DFT results

Ba3Ga2Sn4 (C2/m); r2SCAN; electronic density of states at the Fermi level N(EF) 0.50 per eV per atom
Y5Zn2Se2 (Cmce); r2SCAN; electronic density of states at the Fermi level N(EF) 0.69 per eV per atom
SrIn (Pmma); r2SCAN; electronic density of states at the Fermi level N(EF) 0.45 per eV per atom
HfTa5 (Cmmm); r2SCAN; electronic density of states at the Fermi level N(EF) 1.28 per eV per atom
PdTeI (P42/mmc); r2SCAN+rVV10; electronic density of states at the Fermi level N(EF) 0.31 per eV per atom
Sr3ZnSn3 (C2/m); r2SCAN; electronic density of states at the Fermi level N(EF) 0.17 per eV per atom
Ta2Mn3Al (P63/mmc); r2SCAN; electronic density of states at the Fermi level N(EF) 0.49 per eV per atom
CuSbAsTe (R-3m); r2SCAN+rVV10; electronic density of states at the Fermi level N(EF) 0.36 per eV per atom
Sc2NiCu (Fm-3m); r2SCAN; electronic density of states at the Fermi level N(EF) 0.69 per eV per atom
Ti2MoZn (P4/mmm); r2SCAN; electronic density of states at the Fermi level N(EF) 0.92 per eV per atom
Ni2RuRh (Cm); r2SCAN; electronic density of states at the Fermi level N(EF) 1.02 per eV per atom
TiCrFe (Amm2); r2SCAN; electronic density of states at the Fermi level N(EF) 0.74 per eV per atom
CaW2Si2C (P4/mmm); r2SCAN; electronic density of states at the Fermi level N(EF) 0.42 per eV per atom
Bi5Se8 (F-43m); r2SCAN+rVV10; electronic density of states at the Fermi level N(EF) 0.60 per eV per atom
Nb4V2Ge3C3 (C2/c); r2SCAN; electronic density of states at the Fermi level N(EF) 0.44 per eV per atom
Mg3Ag4In2Ga2 (P-3m1); r2SCAN; electronic density of states at the Fermi level N(EF) 0.33 per eV per atom